crystal & symmetry & case & theory & remark & result \\
\hline
BaSr2(AsO4)2 & R-3m & holes & r2SCAN + SOC & The holes are so heavy that they may hop rather than move in bands, which the calculation assumes & S (300 K, doping 1e+18 cm⁻³) 770 uV/K; S (300 K, doping 1e+19 cm⁻³) 572 uV/K; S (300 K, doping 1e+20 cm⁻³) 376 uV/K; S (300 K, doping 1e+21 cm⁻³) 195 uV/K \\
Sr3Ba3As4P2 & P-62m & - & r2SCAN + SOC & The undoped crystal's own electrons and holes change the coefficient by 10 μV/K or more up to 10¹⁸ per cm³ at 600 K and up to 10¹⁹ at 900 K, and the second set's often at heavier doping and lower temperature too. Those values, of which some even have their sign reversed, hang on the gap, and on giving electrons and holes the same relaxation time. r2SCAN usually makes a gap too narrow. HSE06 gives these bands a gap of 0.87 eV & 300 K thermoelectric power (TEP) without doping -433 uV/K; 600 K thermoelectric power (TEP) without doping -290 uV/K; 900 K thermoelectric power (TEP) without doping -271 uV/K \\
Bi3SbTe6 & R-3m & N_Te center, Wyckoff position 6c at (0, 0, 0.21), growth conditions giving the defect its lowest formation energy & r2SCAN+rVV10 with HSE06 band edges & - & formation energy (charge 0, Fermi level at VBM) 3.58 eV; formation energy (charge -1, Fermi level at VBM) 3.58 eV \\
Mn3Ni9Ga4 & P4/mmm & - & DFT (r2SCAN) & - & resistivity–mean free path product along the worst axis 12.8 ×10⁻¹⁶ Ω m²; degree of spin polarization of the current 80 % \\
SnIr4Sr2Sb3 & P-4m2 & - & DFT (r2SCAN) & - & elastic modulus c11 171 GPa; elastic modulus c12 78.9 GPa; elastic modulus c13 107 GPa; elastic modulus c33 192 GPa; elastic modulus c44 48.1 GPa; elastic modulus c66 33.7 GPa \\
Zn3Pt7 & C2/m & - & DFT (r2SCAN) & - & B0 225 GPa \\
zinc sulphide (ZnS) & P3m1 & - & DFT (r2SCAN) & - & Kurtz–Perry effective second-harmonic generation coefficient dKP 5.99 pm/V; largest nonlinear optical coefficient d with fundamental and second harmonic polarised in the same direction 11.5 pm/V; Miller's delta 0.069 pm/V \\
Cu2BaF8 & I-4 & - & hybrid DFT (HSE06) & - & calculated lowest direct bandgap 4.05 eV; calculated band-gap energy (incl. SOC) 4.01 eV \\
cubic perovskite ZnAgF3 & - & - & hybrid DFT (HSE06) & - & calculated direct band gap 4.570 eV \\
orthorhombic lanthanum indate & Pnma & biaxial ε∥ = +2.4%, (001) plane & PET-OMAD-S (machine-learned potential) & - & ΔE vs. the undeformed cell 9.724 meV atom⁻¹; average in-plane stress (tensile positive) 4.233 GPa \\
AlBiS3 & P21/c & - & r2SCAN+rVV10 & - & m* of holes at 7° from the normal to (100) 0.81 m_0; b-axis hole effective mass 1.3 m_0; hole eff. mass (7° from c) 1.6 m_0 \\
Sr3W2O9 & C2/c & at 300 K & DFT (r2SCAN) & - & κL along a 2.0 W/(m K); b-axis lattice thermal conductivity 1.9 W/(m K); c-axis lattice thermal conductivity 1.1 W/(m K) \\
GaPd7 & Fm-3m & same cell size and shape as Pd7Sn & hybrid DFT (HSE06) & without LO-TO splitting & ω_max(Γ) 216 1/cm \\
Ga6RhSr2 & P-3m1 & - & DFT (r2SCAN) & - & Sr 4d projected DOS at the Fermi level (states/eV per Sr atom) 0.30; Rh 4d projected DOS at the Fermi level (states/eV per Rh atom) 0.57; Ga 4s projected DOS at the Fermi level (states/eV per Ga atom) 0.072; Ga 4p projected DOS at the Fermi level (states/eV per Ga atom) 0.32 \\
Hf3TiPd2 & P4mm & - & DFT (r2SCAN) & - & first-neighbor distance r(Ti–Pd) 2.75 Å; first-neighbor distance r(Hf–Pd) 2.86 Å \\
InFeAc2O6 & C2/m & - & r2SCAN+U & - & density of states effective mass for electrons 17 m_0; electron effective density of states (Nc) at 300 K 1.7e+21 cm^-3; ΔE to next CB (same spin) 0.00 eV; effective mass (holes) 1.0 m_0; density of states effective mass of holes 2.2 m_0; effective valence band density of states (300 K) 8.2e+19 cm^-3 \\
Hf2O & P-3m1 & same cell size and shape as Ti2O & vdW-DF2 & - & D(E) averaged from about 0.2 eV below to about 0.2 eV above EF 0.200 states/eV per atom; avg. Fermi velocity vF 6.873 10⁵ m/s \\
GaIn3O6 & Ia-3 & Co_Ga center & r2SCAN with HSE06 band edges & - & PL FWHM (300 K, electron capture, initial charge +1) 0.48 eV \\
ZnSn3Se4 & R-3m & - & hybrid DFT (HSE06) & - & formation enthalpy -0.40 eV atom⁻¹ \\
ZrTiRh & P4/nmm & - & DFT (r2SCAN) & - & real part of the dielectric function at 633 nm -2.7; dielectric loss factor ε″ at 633 nm wavelength 33 \\
La8Rh5Ag & I-4 & - & DFT (r2SCAN) & - & Vzz(Ag) -9.32 ×10²¹ V/m²; silver electric field gradient (EFG) asymmetry parameter 0.00 \\
CdH2SBr2 & Cmc21 & - & r2SCAN+rVV10 & - & electron effective mass along [001] 0.34 m_0; electron m* (∥ b) 0.38 m_0; me* along a 0.43 m_0 \\
Al8Fe4Sc & I4/mmm & - & DFT (r2SCAN) & - & Sc 3d projected DOS at the Fermi level (states/eV per Sc atom) 0.63; Fe 3d projected DOS at the Fermi level (states/eV per Fe atom) 0.79; Al 3p projected DOS at the Fermi level (states/eV per Al atom) 0.18 \\
BaLaCoO4 & Cm & - & r2SCAN+U & - & Ba 5p electron count per atom (filled states) 5.8; Ba 5p-band center vs. EF (occupied states) -11.03 eV; La 5d electron count per atom (filled states) 1.2; La 5d-band center vs. EF (occupied states) -3.07 eV; La 4f electron count per atom (filled states) 0.2; La 4f-band center vs. EF (occupied states) -2.31 eV \\